3C-SiC (001)–ScIn3 interface by r2SCAN with HSE06 band edges (remark: this method failed its lab check) → Schottky barrier Φ_n 0.25 eV, Schottky barrier Φ_p 1.97 eV
Al4In4Mn4Y [I4/mmm] by r2SCAN → largest atom-resolved magnetic moment 3.54 Bohr magnetons, magnetic polarization J 0.65 T, modulus of the electron spin polarization P(E_F) 33 %, energy of the lowest non-ferromagnetic order relative to the ferromagnetic state 20 meV per magnetic atom
NiMg2Na2H6 [Pnma], nickel-site vacancy, in equilibrium with the phases into which the crystal would decompose by r2SCAN with HSE06 band edges → defect formation energy at mid-gap 0.90 eV
NaGaNbP3O12 [R3c] by r2SCAN → 3p-projected electron count per P site in the occupied bands 1.0, occupied P 3p band center relative to the valence band maximum -5.29 eV, 2p-projected electron count per O site in the occupied bands 5.0, occupied O 2p band center relative to the valence band maximum -3.05 eV
VCrPt14 [P4/mmm] by r2SCAN → average V Bader charge 1.46 e, average Cr Bader charge 1.22 e, average Pt Bader charge -0.19 e
C4H5GdN2O7S [P2_1/c] by r2SCAN+rVV10 → first-neighbor distance r(O–H) 0.98 Å, first-neighbor distance r(N–H) 1.01 Å, first-neighbor distance r(C–H) 1.07 Å, first-neighbor distance r(C–O) 1.26 Å, first-neighbor distance r(C–N) 1.32 Å, nearest-neighbour C–C distance 1.37 Å
GaAlZn8 [C2/m], -1% biaxial strain in the (001) plane by r2SCAN → average DOS within approximately ±0.2 eV of the Fermi level 0.275 states/eV per atom, average in-plane normal stress (+ tensile, − compressive) -1.412 GPa
Pd6Cd2H [Fm-3m], (110) surface by r2SCAN → surface formation energy 1.38 J/m^2
Bi14O16(SeO4)5 [C2], electrons by r2SCAN + spin-orbit coupling → highest power factor normalised by the relaxation time at 300 K 3.7 ×10¹⁰ W/(m K² s), highest power factor normalised by the relaxation time at 600 K 6.6 ×10¹⁰ W/(m K² s), highest power factor normalised by the relaxation time at 900 K 8.7 ×10¹⁰ W/(m K² s)
CaHfO3/CaHf0.75Ti0.25O3 on a (001) CaHfO3 substrate by a dielectric-dependent hybrid + spin-orbit coupling → valence band lineup (CaHfO3 measured from CaHf0.75Ti0.25O3) -0.172 eV, calculated bandgap of CaHfO3 6.698 eV, calculated bandgap of CaHf0.75Ti0.25O3 5.011 eV
Zn2P4O12·8H2O [P-1] by r2SCAN → density of states effective mass for electrons 0.51 m0, effective density of states in the conduction band at 300 K 9e+18 cm⁻³, spacing of the two lowest CBs 2.25 eV, hole effective mass m_h* 11 m0, DOS effective mass m*_DOS (holes) 9.6 m0, valence-band effective DOS at 300 K 7.4e+20 cm⁻³
CdBa2B6O12 [R-3], at 300 K by r2SCAN → frequency at which the normalised accumulated lattice thermal conductivity for 100 nm crystallites reaches 50% 60 cm^-1
CuInTe2 [I-42d], interstitial Cu by HSE06 → (0/+1) donor level above the valence band 1.02 eV, (0/+1) donor level below the conduction band 0.00 eV
MnFeCoNi5 [Amm2] by r2SCAN → lattice parameter a 3.526 Å, b 7.121 Å, lattice constant c 7.036 Å, crystallographic density D_x 8.707 g cm⁻³, average distance from each atom to its closest neighbor 2.470 Å
Au2Ba [I4_1/amd], (110)-oriented surface, 9.4 Å film by HSE06 (remark: doubtful) → average DOS within approximately ±0.2 eV of the Fermi level 0.308 states/eV per atom
SnBi4S7 [P-3m1] by HSE06 → calculated E_g^dir 1.09 eV, calculated energy gap including spin-orbit interaction 0.46 eV, calculated lowest direct energy gap with spin–orbit effects 0.52 eV